Computed values

We ran DFT (r2SCAN) on InAlMg6 (space group No. 123) and found that its volume of the unit cell is 170.9 Å³, its number of formula units Z is 1 and its volume per atom is 21.36 Å³.
We ran BEEF-vdW on Ga4InHgS8 (space group No. 111) and found that its volume of the unit cell is 344.6 Å³, its number of atoms in the cell is 14 and its volume per atom is 24.61 Å³.
We ran DFT (r2SCAN) on Ga4Si (space group Pmma) and found that its volume of the unit cell (Z = 16) is 1475 Å³.
We ran PBE+U on MnHg2F4 (space group No. 55) and found that its volume of the unit cell (Z = 2) is 248.4 Å³ and its volume per atom is 17.74 Å³.